Q: What does r2SCAN with independent particles and HSE06's gap, where absorption reaches 1 per μm give for AcCl3 [P63/m] (gap: HSE06, wavelength: 589, thickness: 500) (remark: by direct transitions alone, 0.49 eV above the indirect gap)?
A: The photon energy at which absorption reaches 1 per μm is 6.87 eV.

Q: What does r2SCAN+rVV10 with independent particles and HSE06's gap, where absorption reaches 1 per μm give for KBr2Cl [P4/mmm] (gap: HSE06, wavelength: 589, thickness: 500) (remark: by direct transitions alone, 0.77 eV above the indirect gap)?
A: The photon energy at which absorption reaches 1 per μm is 3.53 eV.

Q: What does r2SCAN+rVV10 with independent particles and HSE06's gap, where absorption reaches 1 per μm give for scandium sesquichloride [No. 12] (gap: HSE06, wavelength: 589, thickness: 500) (remark: by direct transitions alone, 0.05 eV above the indirect gap)?
A: The photon energy at which absorption reaches 1 per μm is 1.12 eV.

Q: What does r2SCAN+D4 with independent particles and HSE06's gap, where absorption reaches 1 per μm give for bismuth(III) oxyiodide [No. 12] (gap: HSE06, wavelength: 589, thickness: 500) (remark: by direct transitions alone, 0.31 eV above the indirect gap)?
A: The photon energy at which absorption reaches 1 per μm is 2.51 eV.

Task: estimate the r2SCAN with independent particles and r2SCAN's gap, where absorption reaches 1 per μm result for Ba2FeH6 [No. 225] (remark: by direct transitions alone, 0.26 eV above the indirect gap).
Answer: photon energy at which absorption reaches 1 per μm 1.83 eV

Q: What does r2SCAN with independent particles and HSE06's gap, where absorption reaches 1 per μm give for Ba2IrTaO6 [No. 225] (gap: HSE06, wavelength: 589, thickness: 500) (remark: 0.64 eV above the gap)?
A: The photon energy at which absorption reaches 1 per μm is 3.90 eV.

Q: What does r2SCAN+rVV10 with independent particles and HSE06's gap, where absorption reaches 1 per μm give for Ruddlesden-Popper Ba2SnO4 [I4/mmm] (remark: by direct transitions alone, 0.39 eV above the indirect gap)?
A: The photon energy at which absorption reaches 1 per μm is 4.85 eV.

Task: estimate the an independent-particle absorption spectrum (r2SCAN, shifted to HSE06's gap) result for Rb2K2BeAs2 [R-3m] (remark: by direct transitions alone, 0.90 eV above the indirect gap).
Answer: photon energy at which absorption reaches 1 per μm 2.27 eV

Task: estimate the r2SCAN with independent particles and G0W0's gap, where absorption reaches 1 per μm result for HfZrO2Se2 [R3] (gap: G0W0, wavelength: 589, thickness: 500) (remark: by direct transitions alone, 0.46 eV above the indirect gap).
Answer: photon energy at which absorption reaches 1 per μm 3.85 eV

Task: estimate the r2SCAN with independent particles and optB86b-vdW's gap, where absorption reaches 1 per μm result for GeAs2Te4 [No. 166] (remark: by direct transitions alone, 0.18 eV above the indirect gap).
Answer: photon energy at which absorption reaches 1 per μm 0.38 eV

Q: What does r2SCAN with independent particles and HSE06's gap, where absorption reaches 1 per μm give for orthorhombic tin difluoride (remark: by direct transitions alone, 0.70 eV above the indirect gap)?
A: The photon energy at which absorption reaches 1 per μm is 4.91 eV.

Q: What does r2SCAN+rVV10 with independent particles and HSE06's gap, where absorption reaches 1 per μm give for Li2MgSnSe4 [No. 7] (gap: HSE06, wavelength: 589, thickness: 500)?
A: The photon energy at which absorption reaches 1 per μm is 2.91 eV.